First-principles data

Task: estimate the r2SCAN+U result for B₄CaMo₃O₁₂ in C2.
Answer: mean phonon frequency (Ca) 183 cm-1, mean phonon frequency (Mo) 235 cm-1, mean phonon frequency (B) 890 cm-1 and mean phonon frequency (O) 506 cm-1

Q: What does r²SCAN give for BaMg2V2O8 in R-3?
A: The mean phonon frequency (Ba) is 80 cm-1, the mean phonon frequency (Mg) is 320 cm-1, the mean phonon frequency (V) is 424 cm-1 and the mean phonon frequency (O) is 444 cm-1.

Q: What does r2SCAN+rVV10 give for ordered Sr₀.₅Ca₀.₅Te₂ in P4/nbm?
A: The mean phonon frequency (Sr) is 105 cm-1, the mean phonon frequency (Ca) is 148 cm-1 and the mean phonon frequency (Te) is 93 cm-1.

Q: What does r2SCAN+rVV10 give for AsHgInSe in R3m?
A: The mean phonon frequency is 124 cm-1, the Debye temperature of the mean phonon frequency is 238 K, the widest phonon gap is 17 cm-1, the zero point energy is 23.1 meV/atom and the isochoric specific heat at 298 K is 0.204 J/(g K).

Task: estimate the r²SCAN result for As₂CuGa₃Se₂ in P-4m2.
Answer: mean phonon frequency 168 cm-1, Debye temperature of the mean phonon frequency 322 K, widest phonon gap 0 cm-1, zero point energy 31.2 meV/atom and isochoric specific heat at 298 K 0.323 J/(g K)

Task: estimate the r²SCAN result for CaGa₂Pt in Cmcm.
Answer: mean phonon frequency (Ca) 175 cm-1, mean phonon frequency (Pt) 97 cm-1 and mean phonon frequency (Ga) 141 cm-1

Q: What does r2SCAN+U+rVV10 give for CsTiBr3 in C2/m?
A: The mean phonon frequency (Cs) is 47 cm-1, the mean phonon frequency (Ti) is 192 cm-1 and the mean phonon frequency (Br) is 100 cm-1.

Task: estimate the r²SCAN result for anti-ReO3 Cu₃N.
Answer: mean phonon frequency 263 cm-1, Debye temperature of the mean phonon frequency 505 K, widest phonon gap 249 cm-1, zero point energy 49.0 meV/atom and isochoric specific heat at 298 K 0.408 J/(g K)

Task: estimate the r²SCAN result for Ba3Al2Ge2 in Immm.
Answer: mean phonon frequency (Ba) 75 cm-1, mean phonon frequency (Al) 226 cm-1 and mean phonon frequency (Ge) 118 cm-1

Q: What does r²SCAN give for Ca₂O₈Sn₂Ti in C2/m?
A: The mean phonon frequency (Ca) is 219 cm-1, the mean phonon frequency (Ti) is 283 cm-1, the mean phonon frequency (Sn) is 204 cm-1 and the mean phonon frequency (O) is 432 cm-1.

Q: What does r2SCAN+U give for FeGaIrO₆ in P-31c?
A: The mean phonon frequency is 381 cm-1, the Debye temperature of the mean phonon frequency is 731 K, the widest phonon gap is 25 cm-1, the zero point energy is 70.9 meV/atom and the isochoric specific heat at 298 K is 0.403 J/(g K).

Q: What does r2SCAN+rVV10 give for Li2Pt(OH)6 in P-3?
A: The mean phonon frequency (Li) is 338 cm-1, the mean phonon frequency (Pt) is 184 cm-1, the mean phonon frequency (O) is 441 cm-1 and the mean phonon frequency (H) is 1709 cm-1.